At the r2SCAN+rVV10 with HSE06 band edges level, O on the As site in orthorhombic CdSnAsP (#24) (growth conditions giving the lowest defect formation energy) (remark: further charges may be stable) shows an E_form at the VBM (q = +1) of 1.36 eV, an E_form at the VBM (q = 0) of 2.02 eV and an E_form at the VBM (q = -1) of 2.55 eV.
At the r2SCAN+rVV10 level, SnH6C2OSF2 (P-1) shows an n-type DOS effective mass of 2.6 m_e, a NC (300 K) of 1e+20 cm⁻³, a ΔE to next CB of 0.06 eV, an effective hole mass of 3.2 m_e, a hole DOS effective mass of 4.8 m_e and an effective valence band density of states (300 K) of 2.6e+20 cm⁻³.